According to r²SCAN+rVV10, tetragonal AgCu8 [I4/mmm, #139] has a conventional cell volume of 215.0 Å³ and a number of atoms in the cell of 18. At the DFT-HSE06 level, monoclinic Cu2SiS3 [C2, #5] shows a conventional cell volume (36 atoms) of 644.8 Å³. According to PBE+U, rhombohedral Na4Fe3NiO8 [R-3m, #166] has a conventional cell volume (hexagonal axes) of 521.3 Å³ and a number of formula units Z of 3. At the r²SCAN+rVV10 level, trigonal TaBS [P-3m1, #164] shows a conventional cell volume (Z = 2) of 84.12 Å³. At the DFT-r2SCAN level, Sr2ZrO4 [Pbam] shows a conventional cell volume (14 atoms) of 209.7 Å³ and a volume per atom of 14.98 Å³. At the DFT-HSE06 level, Pd3P2O8 [P-1] shows a conventional cell volume of 183.8 Å³ and a number of atoms in the cell of 13. At the DFT-r2SCAN level, orthorhombic BaTiO3 [Amm2, #38] shows a conventional cell volume of 129.7 Å³ and a number of formula units Z of 2. According to DFT-r2SCAN, cubic MgCdSi [F-43m, #216] has a conventional cell volume of 255.2 Å³ and a number of atoms in the cell of 12.